Computed values

Mg0.5Cd0.5Se (P6_3mc), disordered solid solution / r2SCAN+rVV10 / average Cd–Se bond length 2.64 Å / average Mg–Se bond length 2.57 Å
Mo3CsS3 (P6_3/m), p-type carriers / HSE06+SOC / (S²σ/τ)_max at T = 600 K 1.7 ×10¹⁰ W/(m K² s) / (S²σ/τ)_max at T = 900 K 0.61 ×10¹⁰ W/(m K² s)
SiO2 (I-42d), B_Si, at the chemical potential limit most favorable to the defect / r2SCAN with HSE06 band edges (remark: further charges may be stable) / defect formation energy at mid-gap 1.07 eV
Na3Nd2TbS6 (C2/m) / r2SCAN meta-GGA (remark: 4f levels left out) / formation energy relative to the convex hull 3 meV per atom / ρ 4.10 g/cm³